First-principles data

| formula | symmetry | functional | remark | E$_f$ [eV/atom] |
|---|---|---|---|---|
| CaSb$_2$Te$_4$ | R-3m | r2SCAN+rVV10 | - | -0.6 |
| Ti2WC3 | C2/m | r2SCAN | - | -0.7 |
| Y$_4$Ge$_2$Br$_3$Cl | Cm | TM | doubtful: it includes the strain energy of another functional's geometry | -1.7 |
| Ag$_3$ZrNbS$_5$ | Cm | r2SCAN+rVV10 | - | -0.8 |
| Zr$_4$Se$_3$Te$_5$ | Pm | r2SCAN+D3(BJ) | - | -1.2 |
| HfTi4Te8 | C2 | r2SCAN+rVV10 | - | -0.8 |
| Ag2AsCl5 | P1 | r2SCAN+rVV10 | - | -0.7 |
| TiCoZn | Cmcm | r2SCAN+rVV10 | - | -0.3 |
| Ba2BiInTe5 | Cmc21 | r2SCAN+rVV10 | - | -1.2 |
| BeAgAuGeS4 | I-4 | PBEsol | - | -0.3 |
| BaPt$_3$Ag$_2$ | P6/mmm | r2SCAN | - | -0.5 |
| molybdenum tetraboride (MoB$_4$) | P6$_3$/mmc | LDA | - | -0.3 |
| Sr$_2$BiH | P4/nmm | r2SCAN+rVV10 | - | -0.8 |
| Zr2Sn | Pnma | r2SCAN | - | -0.5 |
| ZrAgZn$_2$ | Fm-3m | HSE06 | - | -0.2 |
| Cs3RhClF5 | Cm | r2SCAN+SOC | - | -2.4 |